Calculated properties

LuAgS2 (space group R3m) / r²SCAN / total spin moment per formula unit: 0.00 μB
tetragonal Tl3Cu7Mg16Al6Se32 (space group P-42m) / r2SCANh / total spin moment per formula unit: 0.00 μB
hexagonal U2NiCdSn2 (space group P-6m2) / SOGGA11 / total spin moment per formula unit: 0.00 μB
MnCoB2 (space group Pmc21) / HSE (remark: doubtful: it relaxed to a cell whose proportions differ from the given one's by over 8%) / total spin moment per formula unit: 4.91 μB
Zn2TaN3 (space group Cmc21) / r2SCAN+rVV10 / total spin moment per formula unit: 0.00 μB
monoclinic Y4BBr5 (space group C2/m) / r²SCAN / total spin moment per formula unit: 0.00 μB
kagome-staircase manganese(II) orthovanadate / r2SCAN+U (remark: the magnetic order is undecided) / total spin moment per formula unit: 5.00 μB
GdPtGa2 (space group Cmcm) / r²SCAN (remark: the magnetic order is undecided) / total spin moment per formula unit: 7.2 μB